First-principles data

We ran r2SCAN meta-GGA on monoclinic PtCuSr3O6 (space group C2/c) (T/K = 300) and found that its lattice thermal conductivity within one 100 nm grain (a) is 3.9 W/(m K), its lattice thermal conductivity within one 100 nm grain (b) is 2.7 W/(m K) and its lattice thermal conductivity within one 100 nm grain (c) is 4.3 W/(m K).

When GaAl2N3 (space group Cc) (at 300 K) is calculated with r2SCAN meta-GGA, the lattice thermal conductivity within one 100 nm grain (a) is 28 W/(m K), the lattice thermal conductivity within one 100 nm grain (b) is 23 W/(m K) and the lattice thermal conductivity within one 100 nm grain (c) is 31 W/(m K).

We ran r2SCAN meta-GGA on triclinic MnPF (space group P-1) (T/K = 300) and found that its lattice thermal conductivity within one 100 nm grain (a) is 4.2 W/(m K), its lattice thermal conductivity within one 100 nm grain (b) is 2.6 W/(m K) and its lattice thermal conductivity within one 100 nm grain (c) is 3.0 W/(m K).

We ran r2SCAN+U on tetragonal FeMg2F6 (space group P4_2/mnm) (T/K = 300) and found that its lattice thermal conductivity within one 100 nm grain (a) is 7.6 W/(m K), its lattice thermal conductivity within one 100 nm grain (b) is 7.6 W/(m K) and its lattice thermal conductivity within one 100 nm grain (c) is 8.3 W/(m K).

When LiNbO3-type TiMgO3 (space group R3c) (T/K = 600) is calculated with r2SCAN meta-GGA, the lattice thermal conductivity within one 100 nm grain (a) is 5.1 W/(m K), the lattice thermal conductivity within one 100 nm grain (b) is 5.1 W/(m K) and the lattice thermal conductivity within one 100 nm grain (c) is 4.7 W/(m K).

When tetragonal Sr6N2Te3 (space group I4/mmm) (T/K = 300) is calculated with r2SCAN+rVV10, the lattice thermal conductivity within one 100 nm grain (a) is 2.2 W/(m K), the lattice thermal conductivity within one 100 nm grain (b) is 2.2 W/(m K) and the lattice thermal conductivity within one 100 nm grain (c) is 0.84 W/(m K).

We ran r2SCAN meta-GGA on orthorhombic Zn2NI (space group Pnma) (T/K = 300) and found that its lattice thermal conductivity within one 100 nm grain (a) is 1.5 W/(m K), its lattice thermal conductivity within one 100 nm grain (b) is 1.8 W/(m K) and its lattice thermal conductivity within one 100 nm grain (c) is 1.3 W/(m K).

When trigonal HgMgS2 (space group P3m1) (T/K = 300) is calculated with r2SCAN meta-GGA, the lattice thermal conductivity within one 100 nm grain (a) is 3.5 W/(m K), the lattice thermal conductivity within one 100 nm grain (b) is 3.5 W/(m K) and the lattice thermal conductivity within one 100 nm grain (c) is 0.94 W/(m K).